First-principles data

The (010) surface of Ca2Zn3Ga (space group Cm) (ending in Ca2Zn3Ga over Ca2Zn3Ga) was studied in DFT-r2SCAN, where its surface energy equals 1.0 J/m².

Within r²SCAN+rVV10, the (100) surface of AcMgSb2 (space group Pbcm) is found to have a surface energy of 0.9 J/m².

Within DFT-r2SCAN, the (11$\bar{2}$0) face of GeSiTe$_2$ (space group R3m) is found to have a surface energy of 0.3 J/m².

Within DFT-PBEsol, the (111) face of Ti$_3$Si (space group P4$_2$/n) is found to have a surface energy of 2.3 J/m².